Simulation summary

## Rb6AuBr3Cl2 (C2/m)
r2SCAN+rVV10 results
hole effective mass along b: 1.5 m₀

## CsCuHfSTe2 (No. 63)
r2SCAN+rVV10 results
absolute value of the nuclear quadrupole coupling constant of copper: 16.6 MHz
highest zero-field quadrupole resonance frequency of the Cu nuclei: 8.94 MHz
Hf-site Vzz: -6.20 ×10²¹ V/m²
asymmetry parameter of the electric field gradient at Hf: 0.03
absolute value of the nuclear quadrupole coupling constant of hafnium: 505 MHz
highest zero-field quadrupole resonance frequency of the Hf nuclei: 108 MHz

## 3R-Se2Ta, bismuth-on-tantalum substitution, 6.25% Bi
HSE06+D3(BJ) results
density of states N(E) averaged over approximately EF ± 0.4 eV: 0.337 states/eV per atom

## Rb4Al5In (Imm2), +2% biaxial strain in the (001) plane
r²SCAN results
atomic volume: 34.5 Å3/atom